Q: What does HISS give for a SnGe3(0 0 1) slab (Cmcm, #63) (6.3-Å-thick slab passivated with hydrogen) (remark: doubtful: this k-mesh is coarse for a metal)?
A: The surface electron affinity (EA) is 3.14 eV.

Q: What does HSE06 hybrid DFT give for Sn2HgSr4 (R-3m, #166)?
A: The theoretical direct gap Eg^dir is 0.99 eV, the bandgap calculated with spin–orbit coupling (SOC) is 0.28 eV and the theoretical spin-orbit-corrected direct band-gap energy is 0.64 eV.